Calculated properties

Crystal, Space group, Functional, Result
VMo5N3, P3m1, HSE06, unit cell volume 103.3 Å³; number of formula units Z 1; volume per atom 11.47 Å³
rhombohedral Zr5Zn2C3, R-3m, r2SCAN, "unit cell volume (hexagonal axes, Z = 3) 490.0 Å³"
rhombohedral Cd2HgO3, R-3m, r2SCAN, unit cell volume (hexagonal axes) 271.7 Å³; number of formula units Z 3
orthorhombic La2NiRh2, Cmce, r2SCAN, unit cell volume (Z = 4) 412.8 Å³